At the Meep, on r²SCAN with the gap of HSE06 level, M-type GdTaO4 (space group C2/c) shows an extinction ratio of the wire-grid polarizer at 365 nm of 0.0 dB and a TM transmittance of the wire grid at 365 nm of 96 %.